cubic Sr2AlRuO6 (#225); HSE06 hybrid DFT; calculated band gap: 1.9 eV